First-principles data

PET-OMat-S (machine-learned potential) predicts that Rb2K2PCl (space group R-3m) has a cell volume V (hexagonal axes) of 782.1 Å³, a number of atoms in the cell of 18 and a volume per atom of 43.45 Å³. r²SCAN predicts that SrCr3Si (space group P4/nmm) has a cell volume V (10 atoms) of 193.3 Å³. PET-OMat-S (machine-learned potential) gives HfCu4Al3 (space group P4/mmm) a cell volume V of 113.5 Å³, a number of formula units Z of 1 and a volume per atom of 14.19 Å³. r²SCAN gives Ta2WCu (space group P4/mmm) a cell volume V of 63.74 Å³ and a number of formula units Z of 1. r2SCAN+rVV10 gives CdIn2Se4 (space group I-42m) a cell volume V of 397.9 Å³ and a number of atoms in the cell of 14. r²SCAN predicts that Zr2TiSi2 (space group P4/mbm) has a cell volume V (Z = 2) of 177.0 Å³ and a volume per atom of 17.70 Å³. r2SCAN+D3(BJ) predicts that C12H6Se6 (space group C2/c) (remark: doubtful: two programs disagree under rVV10) has a cell volume V of 1455 Å³ and a number of formula units Z of 4. LDA gives HfRuGe (space group P-6m2) a cell volume V (Z = 1) of 47.60 Å³. HSE gives BiTa3O9 (space group P2_1/m) a cell volume V of 337.5 Å³ and a number of formula units Z of 2. r2SCAN+rVV10 gives GeSb2Br2 (space group P-3m1) a cell volume V of 161.2 Å³ and a number of formula units Z of 1. GGA-PBEsol predicts that CsMoO3 (space group P21/m) has a cell volume V (Z = 2) of 241.6 Å³ and a volume per atom of 24.16 Å³. LDA gives cubic K2SiF6 a cell volume V (36 atoms) of 471.0 Å³. r2SCAN+U predicts that Cu3(SeO3)2Cl2 (space group P-1) has a cell volume V (Z = 2) of 408.2 Å³ and a volume per atom of 15.70 Å³. r²SCAN predicts that U2N2S (space group P-3m1) has a cell volume V (5 atoms) of 84.85 Å³. r2SCAN+rVV10 gives Cs2CdCl3F (space group Immm) a cell volume V (14 atoms) of 410.2 Å³ and a volume per atom of 29.30 Å³. LAK gives In5PS4Cl2 (space group Amm2) a cell volume V of 756.8 Å³, a number of atoms in the cell of 24 and a volume per atom of 31.54 Å³. MACE-MPA-0+D3(BJ) (machine-learned potential) gives cubic perovskite SrSnO3 a cell volume V (5 atoms) of 68.08 Å³. GGA-PBEsol predicts that NaAg3Cl4 (space group Pm-3m) has a cell volume V of 163.5 Å³ and a number of formula units Z of 1. r²SCAN predicts that EuRh3B2 (space group P6/mmm) has a cell volume V of 79.80 Å³ and a number of formula units Z of 1. r2SCAN+D3(BJ) predicts that ordered In0.5Sc0.5BN2 (space group I-42m) has a cell volume V of 154.1 Å³ and a number of atoms in the cell of 16. PET-OMat-S (machine-learned potential) gives ordered Hf0.5Ti0.5N (space group P-6m2) a cell volume V of 42.86 Å³ and a number of atoms in the cell of 4. r2SCAN+rVV10 predicts that TlGeTe2 (space group P2_1/c) has a cell volume V (32 atoms) of 1129 Å³ and a volume per atom of 35.27 Å³. r²SCAN gives ordered PtSi0.25Sn0.75 (space group Pm) a cell volume V (8 atoms) of 149.0 Å³ and a volume per atom of 18.63 Å³. SevenNet-l3i5 (machine-learned potential) gives Hg2Cd2Se3Te (space group Pm) a cell volume V of 255.4 Å³ and a number of formula units Z of 1.